Simulation summary

Ni<sub>3</sub>Fe (Pmmm) | WC | total magnetic moment 4.47 μB/formula unit
YAlC (P4/nmm) | r2SCAN | net magnetic moment 0.00 μB/formula unit
WMnAl<sub>2</sub> (P4mm) | r2SCAN | net moment 0.00 μB/formula unit
ScAlN<sub>2</sub> (Pna2<sub>1</sub>) | r2SCAN | total magnetic moment per formula unit 0.00 μB
MnNiV2O6 (P-1) | PBE+U (remark: another spin order may be lower) | magnetic moment per formula unit 3.0 μB
pyrochlore Lu<sub>2</sub>V<sub>2</sub>O<sub>7</sub> | revTPSS | net magnetic moment per f.u. 2.00 μB
SmMnGa (P4/nmm) | PBEsol+SOC (remark: another spin order may be lower) | net moment per formula unit 8.71 μB
Sc<sub>5</sub>TiGa<sub>3</sub> (P6<sub>3</sub>22) | PBE | net magnetic moment 2.16 μB per formula unit
Mn<sub>4</sub>Ir<sub>2</sub>Ga<sub>2</sub>C (P4/mmm) | r2SCAN | net moment per formula unit 0.00 μB
Ti2CoAu (P4/mmm) | PBEsol+SOC (remark: another spin order may be lower) | magnetic moment 0.69 μB/formula unit
Mg<sub>5</sub>Gd (P2/m) | r2SCAN (remark: doubtful: it relaxed to a cell whose proportions differ from the given one's by over 8%; another spin order may be lower) | net moment 8.06 μB/formula unit
Mg5Cd3InSe9 (P1) | HSEsol | magnetic moment 0.00 μB/formula unit
BaSn<sub>4</sub>O<sub>9</sub> (P321) | HSE06 | magnetic moment 0.00 μB/formula unit
KAg<sub>3</sub>Cd<sub>2</sub> (Cmcm) | r2SCAN | total spin moment 0.00 μB/formula unit
Na<sub>3</sub>H<sub>3</sub>TeSe<sub>2</sub> (P3m1) | r²SCAN+rVV10 | net moment per formula unit 0.00 μB
OsOF<sub>2</sub> (Cmc2<sub>1</sub>) | r²SCAN+rVV10 | total spin moment per formula unit 0.00 μB